Computed values

Formula, Space group, Functional, Remark, Result
YZr₂N₃, No. 139, PET-OMAD-S (machine-learned potential), -, volume of the conventional unit cell 149.7 Å³; number of formula units Z 2
BeZn₃At₈, No. 5, HSE06+D3, -, volume of the conventional unit cell (Z = 2) 1015 Å³
WIr₄Al₃, No. 123, r2SCAN+SOC, -, volume of the conventional unit cell (8 atoms) 109.9 Å³; volume per atom 13.74 Å³
Cr3Pt5, Cmmm, DFT-HSE06, -, volume of the conventional unit cell (Z = 2) 240.5 Å³
TlAuSe₂, No. 127, DFT-r2SCAN, -, volume of the conventional unit cell (Z = 2) 222.2 Å³
TiHfWC₃, No. 44, DFT-r2SCAN, -, volume of the conventional unit cell 130.6 Å³; number of atoms in the cell 12
Ag₂ZnGeSe₄, No. 42, DFT-PBEsol, -, volume of the conventional unit cell 776.9 Å³; number of formula units Z 4
MgBe2Se3, Cmc21, DFT-r2SCAN, -, volume of the conventional unit cell (Z = 4) 476.6 Å³; volume per atom 19.86 Å³
K₄CdAs₂, No. 166, WC, -, "volume of the conventional unit cell (hexagonal axes, Z = 3) 790.6 Å³; volume per atom 37.65 Å³"
CdSiNSb, No. 156, DFT (LDA), -, volume of the conventional unit cell 80.98 Å³; number of atoms in the cell 4
PdSnS₃, No. 55, r2SCAN+rVV10, -, volume of the conventional unit cell (Z = 4) 477.2 Å³; volume per atom 23.86 Å³
RuCo₃Al₄, No. 123, HISS, -, volume of the conventional unit cell (8 atoms) 92.02 Å³; volume per atom 11.50 Å³
NaAlSi₇P₂, No. 160, DFT-HSE06, -, "volume of the conventional unit cell (hexagonal axes, 33 atoms) 678.1 Å³"
ZrSiGe2, Pmm2, DFT-PBEsol, -, volume of the conventional unit cell (Z = 1) 78.16 Å³
RbGaAsH, No. 186, DFT-r2SCAN, -, volume of the conventional unit cell (8 atoms) 184.5 Å³
MgCu3O4, Pm-3m, DFT-r2SCAN, -, volume of the conventional unit cell (8 atoms) 73.63 Å³
MgLaScO₄, No. 107, DFT-r2SCAN, -, volume of the conventional unit cell 171.6 Å³; number of formula units Z 2
Sn₂CuAu, No. 164, DFT-PBE, -, volume of the conventional unit cell 85.97 Å³; number of formula units Z 1
MgPtSn₂, No. 5, DFT-r2SCAN, -, volume of the conventional unit cell 708.5 Å³; number of atoms in the cell 32
Sc₄Sb₂AsTe, No. 65, SG4, -, volume of the conventional unit cell (16 atoms) 371.8 Å³; volume per atom 23.24 Å³
Ga₂PAs, No. 156, DFT-PBEsol, -, volume of the conventional unit cell (4 atoms) 85.46 Å³
Ti₃Ga, No. 123, DFT-PBE, -, volume of the conventional unit cell 66.49 Å³; number of formula units Z 1
NaAgI6, P-1, PET-OMAD-S (machine-learned potential), -, volume of the conventional unit cell 327.4 Å³; number of atoms in the cell 8
MnTaGaC, P-3m1, DFT-HSE06, doubtful, volume of the conventional unit cell (8 atoms) 106.4 Å³